La2GeWO8 in I-4, hole transport by r2SCAN + spin-orbit coupling (remark: The holes are so heavy that they may hop rather than move in bands, which the calculation assumes) → S (900 K, doping 1e+18 cm⁻³) 867 uV/K, S (900 K, doping 1e+19 cm⁻³) 669 uV/K, S (900 K, doping 1e+20 cm⁻³) 470 uV/K, S (900 K, doping 1e+21 cm⁻³) 272 uV/K